Computed values

Formula, Symmetry, Method, Bulk elastic modulus [GPa]
Pb4AtI7, Cm, rVV10, 17